First-principles data

Within r2SCAN, YNi4Sn (Cmmm) is found to have a B0 of 147 GPa.
A neutral Sb vacancy in La1 Pt1 Sb1 (P63mc, #186) (24-atom cell, chemical potentials of the pure elements) was studied in optB88-vdW (remark: doubtful: it includes the strain energy of another functional's geometry), where its formation energy equals 2.76 eV.
Within r2SCAN, Cu3 F12 Li4 Sr1 (Im-3, #204) is found to have a formation energy per atom of -2.75 eV/atom.
Within r2SCAN, Au4 Hf1 Ti1 (P4/mmm, #123) is found to have a density of states at the Fermi energy including spin-orbit interaction of 0.39 per eV per atom.
chalcopyrite BeGeAs2 was studied in r2SCAN, where its volume equals 19.8 Å3/atom.
Au1 Nb6 Ta5 (Immm, #71) was studied in r2SCAN, where its imaginary part of the interband dielectric function at 0.5 eV equals 122, its imaginary part of the interband dielectric function at 0.75 eV equals 81, its imaginary part of the interband dielectric function at 1 eV equals 54, its imaginary part of the interband dielectric function at 1.25 eV equals 38, its imaginary part of the interband dielectric function at 1.5 eV equals 30 and its imaginary part of the interband dielectric function at 2 eV equals 24.
Ca1 Ga4 Mg1 (P-6m2, #187) was studied in r2SCAN, where its absorptive part ε2 of the interband dielectric function averaged from 800 to 2500 nm equals 24.
Within r2SCAN, Hg2 I1 Na1 O6 (R-3, #148) is found to have an average Na Bader charge of 0.89 e, an average Hg Bader charge of 1.13 e, an average I Bader charge of 3.60 e and an average O Bader charge of -1.12 e.